When Ag2Se4SiSr in I222 is calculated with r2SCAN+rVV10, the VB1–VB2 splitting is 1.70 eV.
When CrMg3O6 in R3 (on the lattice of Mg3MoO6) is calculated with TASK, the calculated lowest direct band-gap energy E_dir is 1.230 eV.
When Hf3InC2 in P63/mmc is calculated with DFT-r2SCAN, the volume per atom is 15.9 Å^3/atom.
We ran DFT-r2SCAN on vanadium dioxyfluoride in Cc (at 600 K) and found that its third-order force as a percentage of the second-order force for classical thermal displacements is 21, its 4ph percentage of the scattering rate of heat-carrying modes is 18 and its percentage of lattice thermal conductivity from wave-like tunnelling is 27.
When the GaNiTm (001) surface in Pnma (top layer Tm, then Ni) is calculated with DFT-r2SCAN, the vacuum work function is 3.20 eV.
We ran r2SCAN+rVV10 on CeI2Se2 in C2/m and found that its m_h at 8° to the (100) plane normal is 3.1 mₑ, its hole effective mass m_h* at 8° from [001] is 4.8 mₑ and its hole effective mass along [010] is 35 mₑ.
When Br8Mn3Rb2 in R-3m is calculated with r2SCAN+U+rVV10, the electron DOS effective mass is 0.22 mₑ, the N_c at 300 K is 2.6e+18 cm⁻³, the gap to the next-higher conduction band in the same spin channel is 1.15 eV, the absolute energy difference between the majority- and minority-spin conduction band edges is 0.27 eV, the hole eff. mass is 2.8 mₑ and the valence-band density-of-states effective mass is 2.3 mₑ.
When In4AsP3 in Amm2 is calculated with GW (G0W0 from r2SCAN), the calculated electronic band gap is 1.12 eV.